Computed values

Sn3Ir2Te3 (R-3) by DFT-PBE => volume of the unit cell (hexagonal axes) 1282 Å³, number of atoms in the cell 48, volume per atom 26.71 Å³
tetragonal ZrScAg8 (P4/m, #83) by WC => volume of the unit cell (Z = 1) 173.8 Å³
rhombohedral Li2SrAg2Sb2 (R-3m, #166) by DFT (r2SCAN) => volume of the unit cell (hexagonal axes, 21 atoms) 487.6 Å³, volume per atom 23.22 Å³
MgV2F6 (P2) by DFT-PBE => volume of the unit cell (Z = 2) 216.5 Å³